Simulation summary

At the r2SCAN level, SrAgIn (Imm2) (-2.25% biaxial strain in the (001) plane) shows a longest Ag bond length in the first coordination shell of 3.665 Å and a lattice strain perpendicular to the (001) planes of 2.424 %.